formula; space group; method; remark; result
YLuSi2O7; C2, no. 5; SevenNet-l3i5 (machine-learned potential); -; unit-cell volume (22 atoms) 286.9 Å³
Al3SbTe2; Immm; r²SCAN; -; unit cell volume (Z = 2) 292.3 Å³
La2ScAlO6; P21/c; HSE; -; "conventional cell volume 240.8 Å³; number of atoms in the cell 20"
NbSe2Cl2; P-1, no. 2; SevenNet-l3i5+D3(BJ) (machine-learned potential); -; "cell volume V (Z = 2) 233.0 Å³; volume per atom 23.30 Å³"
strontium gold copper silicide (SrAuCuSi2); F222, no. 22; HSE12s; -; unit cell volume (20 atoms) 374.7 Å³
lead tin telluride (Pb5SnTe6); C2/m, no. 12; GGA-PBEsol; -; "cell volume V (24 atoms) 788.6 Å³; volume per atom 32.86 Å³"
Zn3Se2Te; Imm2, no. 44; Stillinger-Weber (force field); -; "unit cell volume 297.0 Å³; number of formula units Z 2"
w-BN; -; rSCAN; -; "volume of the unit cell 23.49 Å³; number of atoms in the cell 4"
fcc Au; -; DFT-LDA; -; "volume of the unit cell 67.30 Å³; number of atoms in the cell 4"
Fe4Al3GaGe4; I4mm; AM05; -; "unit cell volume 335.8 Å³; number of formula units Z 2"
cesium gallium sulfide (Cs4Ga2S5); P-1, no. 2; r²SCAN+rVV10; -; "conventional cell volume (Z = 2) 705.5 Å³; volume per atom 32.07 Å³"
cobalt zirconium silicide (Co2ZrSi2); I4/mmm, no. 139; PET-OMAD-S (machine-learned potential); -; unit-cell volume (10 atoms) 131.4 Å³
Bi3Ta13O36; P1; r²SCAN; -; "unit cell volume 664.0 Å³; number of formula units Z 1; volume per atom 12.77 Å³"
K2MgFeF6; Cmmm; PBE+U; -; "conventional cell volume 280.2 Å³; number of formula units Z 2"
InBi; F-43m; AM05; -; "cell volume V 307.2 Å³; number of atoms in the cell 8"
scandium selenide (Sc2Se3); P21/m, no. 11; DFT-LDA; -; "volume of the unit cell (10 atoms) 227.7 Å³; volume per atom 22.77 Å³"
La2CSe; P63/mmc, no. 194; PET-OMAD-S (machine-learned potential); -; unit-cell volume (Z = 2) 193.5 Å³
cadmium magnesium sulfide (Cd2Mg5S7); R3m, no. 160; MACE-MPA-0+D3(BJ) (machine-learned potential); -; volume of the unit cell (hexagonal axes, 42 atoms) 974.4 Å³
manganese osmium germanide (Mn4OsGe); Cmmm, no. 65; GGA-PBEsol; doubtful; conventional cell volume (12 atoms) 143.1 Å³
ordered Zr0.5Hf0.5O2; I41/a, no. 88; PET-OMAD-S (machine-learned potential); -; "volume of the unit cell 263.5 Å³; number of atoms in the cell 24"
La2VAlO6; P4/mmm; GGA-PBEsol; -; "unit cell volume 111.4 Å³; number of formula units Z 1"
TiWAl6; P4/mmm; EAM (force field); doubtful: it relaxed to a cell whose proportions differ from the given one's by over 8%; unit cell volume (8 atoms) 134.7 Å³
In4NAs3; R3m, no. 160; MACE-MPA-0 (machine-learned potential); -; "volume of the conventional unit cell (hexagonal axes) 623.1 Å³; number of formula units Z 3"
potassium zinc manganese fluoride (K2ZnMnF6); Fm-3m, no. 225; r²SCAN; -; "cell volume V 556.4 Å³; number of formula units Z 4"